DFT results

Within DFT (r2SCAN), In2Ga3O6N in Imm2 is found to have a formation energy per atom of -1.68 eV per atom. monoclinic BaTi2F10 in C2/c was studied in DFT (r2SCAN), where its elastic stiffness C46 equals -4.7 GPa.